DFT results

## CuAl3As2Se2 (space group P-4m2)
PBEsol+U results
unit-cell volume (8 atoms): 178.0 Å³

## tetragonal Ba₃O₇Ru₂ (space group I4/mmm)
DFT-r2SCAN results
cell volume V (24 atoms): 345.8 Å³

## orthorhombic La₂O₇SbY (space group Imma)
DFT-r2SCAN results
volume of the unit cell (Z = 4): 643.7 Å³
volume per atom: 14.63 Å³

## rock-salt CTi (space group Fm3̄m)
rVV10 results
volume of the conventional unit cell (Z = 4): 82.64 Å³

## orthorhombic HfO₄Sn (space group Pnc2)
DFT-HSE06 results
cell volume (12 atoms): 143.6 Å³

## cubic Co₆IrRh (space group Fm3̄m)
DFT-r2SCAN results
volume of the conventional unit cell: 383.4 Å³
number of atoms in the cell: 32
volume per atom: 11.98 Å³

## monoclinic BC₂Ni₃Sc₆Zn₃ (space group C2/m)
DFT-PBEsol results
conventional cell volume (30 atoms): 453.6 Å³

## trigonal CNb₂ (space group P3̄m1)
PET-OMat-S (machine-learned potential) results
volume of the conventional unit cell (3 atoms): 42.91 Å³

## ClNa
AM05 results
conventional cell volume (8 atoms): 184.3 Å³

## orthorhombic Bi₂GaMn₂Rh₄ (space group Cmcm)
DFT-r2SCAN results
unit cell volume (36 atoms): 705.2 Å³

## wurtz-kesterite Cu₂S₄SnZn
DFT-r2SCAN results
unit-cell volume: 317.3 Å³
number of atoms in the cell: 16

## rhombohedral B₄Ir₃Ru₅ (space group R3m)
DFT-r2SCAN results
conventional cell volume (hexagonal axes, Z = 3): 410.4 Å³
volume per atom: 11.40 Å³

## Ti4C2PSe (space group P-6m2)
BEEF-vdW results
unit-cell volume: 104.7 Å³
number of atoms in the cell: 8

## monoclinic Cl₄CsTlZn (space group P2₁/m)
r2SCAN+rVV10 results
conventional cell volume: 414.7 Å³
number of atoms in the cell: 14

## monoclinic AlCZr₂ (space group C2/m)
DFT-HSE06 results
conventional cell volume: 137.3 Å³
number of formula units Z: 2

## TiWRu2 (space group Pmma)
DFT-PBE results
cell volume V (8 atoms): 118.3 Å³

## Ga4PAs2Sb (space group R3m)
DFT-PBEsol results
conventional cell volume (hexagonal axes, 24 atoms): 562.2 Å³

## cubic FeGa₄Ge₃Ni₂₄ (space group Pm3̄m)
DFT-r2SCAN results
volume of the conventional unit cell: 353.0 Å³
number of formula units Z: 1

## rhombohedral AsCa₂Cl (space group R3̄m)
DFT (LDA) results
unit cell volume (hexagonal axes): 293.2 Å³
number of formula units Z: 3

## orthorhombic Ga₃Hf (space group Fmmm)
DFT-HSE06 results
unit cell volume: 272.1 Å³
number of formula units Z: 4

## demicheleite-(Br) (BiBrS)
PET-OMat-S+D3(BJ) (machine-learned potential) results
conventional cell volume: 322.1 Å³
number of atoms in the cell: 12
volume per atom: 26.84 Å³

## monoclinic As₄Ni₃PdTi₃ (space group Pm)
DFT-r2SCAN results
cell volume (11 atoms): 166.2 Å³

## monoclinic Nb₂PdS₆ (space group C2/m)
rVV10 results
unit cell volume (18 atoms): 359.3 Å³

## Mg5Cu2As4 (space group P-4m2)
DFT-r2SCAN results
conventional cell volume: 203.7 Å³
number of formula units Z: 1